Simulation summary

ordered Rb₂Sn₀.₅Ge₀.₅Se₃ in P1
functional: r2SCAN+rVV10
number of electrons in occupied 4p states per Rb atom: 6.0
band center ε_4p − E_VBM of occupied Rb states: -10.15 eV
number of electrons in occupied 5s states per Sn atom: 1.2
band center ε_5s − E_VBM of occupied Sn states: -7.55 eV
number of electrons in occupied 5p states per Sn atom: 2.1
number of electrons in occupied 4s states per Ge atom: 1.3